Formula & Symmetry & Functional & Result \\
\hline
Sc4Rh3Ga & P4/mmm & r2SCAN & field gradient Vzz (Ga) -0.53 ×10²¹ V/m²; field gradient's asymmetry (Ga) 0.00; quadrupole coupling size (Ga) 2.17 MHz; highest NQR line (Ga) 1.09 MHz \\
tetragonal BiIn7 & I4/mmm, no. 139 & r2SCAN & field gradient Vzz (Bi) 9.62 ×10²¹ V/m²; field gradient's asymmetry (Bi) 0.00; quadrupole coupling size (Bi) 98.1 MHz; highest NQR line (Bi) 16.4 MHz \\
rhombohedral Nb3Ti3Sb2 & R32, no. 155 & r2SCAN & field gradient Vzz (Ti) -1.91 ×10²¹ V/m²; field gradient's asymmetry (Ti) 0.16; quadrupole coupling size (Ti) 11.4 MHz; highest NQR line (Ti) 2.44 MHz; field gradient Vzz (Nb) 5.37 ×10²¹ V/m²; field gradient's asymmetry (Nb) 0.17 \\
orthorhombic NiY3N & Cmcm, no. 63 & r2SCAN & field gradient Vzz (Ni) -2.23 ×10²¹ V/m²; field gradient's asymmetry (Ni) 0.61; quadrupole coupling size (Ni) 8.75 MHz; highest NQR line (Ni) 4.64 MHz; field gradient Vzz (N) -0.58 ×10²¹ V/m²; field gradient's asymmetry (N) 0.36 \\
monoclinic NaSbCO7S & P2_1, no. 4 & r2SCAN & field gradient Vzz (Na) 0.59 ×10²¹ V/m²; field gradient's asymmetry (Na) 0.66; quadrupole coupling size (Na) 1.49 MHz; highest NQR line (Na) 0.799 MHz; field gradient Vzz (Sb) -40.8 ×10²¹ V/m²; field gradient's asymmetry (Sb) 0.36 \\
triclinic InPtF6 & P-1, no. 2 & r2SCAN & field gradient Vzz (In) -12.4 ×10²¹ V/m²; field gradient's asymmetry (In) 0.07; quadrupole coupling size (In) 232 MHz; highest NQR line (In) 38.7 MHz \\
monoclinic Au2AgMg8 & C2/m, no. 12 & r2SCAN & field gradient Vzz (Ag) 2.62 ×10²¹ V/m²; field gradient's asymmetry (Ag) 0.43 \\
tetragonal ZnAu6Ge & I4/mmm, no. 139 & r2SCAN & field gradient Vzz (Zn) -2.45 ×10²¹ V/m²; field gradient's asymmetry (Zn) 0.01; quadrupole coupling size (Zn) 7.22 MHz; highest NQR line (Zn) 2.17 MHz; field gradient Vzz (Ge) -4.03 ×10²¹ V/m²; field gradient's asymmetry (Ge) 0.01 \\
hexagonal Al4Pd6Ca & P-6m2, no. 187 & r2SCAN & field gradient Vzz (Ca) -1.73 ×10²¹ V/m²; field gradient's asymmetry (Ca) 0.00; quadrupole coupling size (Ca) 1.71 MHz; highest NQR line (Ca) 0.365 MHz \\
monoclinic Sc2HoRb3S6 & C2/m, no. 12 & r²SCAN+rVV10 & field gradient Vzz (Sc) 0.53 ×10²¹ V/m²; field gradient's asymmetry (Sc) 0.10; quadrupole coupling size (Sc) 2.80 MHz; highest NQR line (Sc) 0.600 MHz \\
monoclinic GaScSi & C2/m, no. 12 & r2SCAN & field gradient Vzz (Sc) -1.76 ×10²¹ V/m²; field gradient's asymmetry (Sc) 0.57; quadrupole coupling size (Sc) 9.34 MHz; highest NQR line (Sc) 1.93 MHz; field gradient Vzz (Ga) 4.04 ×10²¹ V/m²; field gradient's asymmetry (Ga) 0.01 \\
TaZn16 & Cmcm & r2SCAN & field gradient Vzz (Ta) -2.83 ×10²¹ V/m²; field gradient's asymmetry (Ta) 0.35; quadrupole coupling size (Ta) 217 MHz; highest NQR line (Ta) 45.9 MHz \\
SrSc4Al5 & P4/mmm & r2SCAN & field gradient Vzz (Sr) -4.53 ×10²¹ V/m²; field gradient's asymmetry (Sr) 0.00; quadrupole coupling size (Sr) 33.4 MHz; highest NQR line (Sr) 5.57 MHz \\
monoclinic FeCdRbCl5 & C2/c, no. 15 & r²SCAN+U+rVV10 & field gradient Vzz (Rb) 3.96 ×10²¹ V/m²; field gradient's asymmetry (Rb) 0.19; quadrupole coupling size (Rb) 12.8 MHz; highest NQR line (Rb) 6.43 MHz; field gradient Vzz (Cd) -8.83 ×10²¹ V/m²; field gradient's asymmetry (Cd) 0.59 \\
monoclinic Fr2GeB4O9 & C2, no. 5 & r2SCAN & field gradient Vzz (Ge) -6.09 ×10²¹ V/m²; field gradient's asymmetry (Ge) 0.67; quadrupole coupling size (Ge) 28.9 MHz; highest NQR line (Ge) 4.63 MHz \\
MgAgAs & Pnma & r2SCAN & field gradient Vzz (Mg) -0.39 ×10²¹ V/m²; field gradient's asymmetry (Mg) 0.41; quadrupole coupling size (Mg) 1.86 MHz; highest NQR line (Mg) 0.540 MHz; field gradient Vzz (Ag) -2.14 ×10²¹ V/m²; field gradient's asymmetry (Ag) 0.25 \\
Li4Pb3O8 & R-3m & r2SCAN & field gradient Vzz (Pb) 18.9 ×10²¹ V/m²; field gradient's asymmetry (Pb) 0.20 \\
trigonal HfLi2Cl6 & P-31c, no. 163 & r²SCAN+rVV10 & field gradient Vzz (Hf) 2.80 ×10²¹ V/m²; field gradient's asymmetry (Hf) 0.00; quadrupole coupling size (Hf) 228 MHz; highest NQR line (Hf) 48.8 MHz; field gradient Vzz (Cl) 4.82 ×10²¹ V/m²; field gradient's asymmetry (Cl) 0.11 \\
Hf2CrFe3 & R-3m & r2SCAN & field gradient Vzz (Hf) 4.42 ×10²¹ V/m²; field gradient's asymmetry (Hf) 0.00; quadrupole coupling size (Hf) 360 MHz; highest NQR line (Hf) 77.1 MHz; field gradient Vzz (Cr) -0.73 ×10²¹ V/m²; field gradient's asymmetry (Cr) 0.00 \\
tetragonal Ga2Ir3Mg & P4/mmm, no. 123 & r2SCAN & field gradient Vzz (Mg) 0.50 ×10²¹ V/m²; field gradient's asymmetry (Mg) 0.00; quadrupole coupling size (Mg) 2.40 MHz; highest NQR line (Mg) 0.721 MHz; field gradient Vzz (Ga) -0.55 ×10²¹ V/m²; field gradient's asymmetry (Ga) 0.00 \\
CaRh3Sn2 & P6mm & r2SCAN & field gradient Vzz (Ca) 5.07 ×10²¹ V/m²; field gradient's asymmetry (Ca) 0.00; quadrupole coupling size (Ca) 5.00 MHz; highest NQR line (Ca) 1.07 MHz; field gradient Vzz (Rh) 4.72 ×10²¹ V/m²; field gradient's asymmetry (Rh) 0.66 \\
tetragonal Ga6Zn2Sr & P4/mmm, no. 123 & r2SCAN & field gradient Vzz (Sr) -0.93 ×10²¹ V/m²; field gradient's asymmetry (Sr) 0.00; quadrupole coupling size (Sr) 6.84 MHz; highest NQR line (Sr) 1.14 MHz; field gradient Vzz (Zn) -3.84 ×10²¹ V/m²; field gradient's asymmetry (Zn) 0.00 \\
orthorhombic NpNa2CsO5 & Immm, no. 71 & r2SCAN & field gradient Vzz (Cs) 14.1 ×10²¹ V/m²; field gradient's asymmetry (Cs) 0.58; quadrupole coupling size (Cs) 1.17 MHz; highest NQR line (Cs) 0.242 MHz; field gradient Vzz (Na) 1.31 ×10²¹ V/m²; field gradient's asymmetry (Na) 0.41 \\
trigonal TiCdTeO6 & P-31c, no. 163 & r2SCAN & field gradient Vzz (Cd) -0.58 ×10²¹ V/m²; field gradient's asymmetry (Cd) 0.00; field gradient Vzz (Ti) 2.58 ×10²¹ V/m²; field gradient's asymmetry (Ti) 0.00; quadrupole coupling size (Ti) 15.4 MHz; highest NQR line (Ti) 3.30 MHz \\